Simulation summary

| Crystal | Space group | Theory | Result |
|---|---|---|---|
| MoMn2Al5 | I4/mmm | PBEsol | cell volume 220.2 Å³; number of atoms in the cell 16; volume per atom 13.76 Å³ |
| PtAl4 | C2/m | r2SCAN | unit-cell volume 337.2 Å³; number of formula units Z 4 |
| RbAl$_3$SiSb$_2$ | #40 | HSE06 | unit cell volume (28 atoms) 826.6 Å³; volume per atom 29.52 Å³ |
| BaIrNiAs2 | I-4m2 | HSE06 | cell volume V 207.6 Å³; number of formula units Z 2 |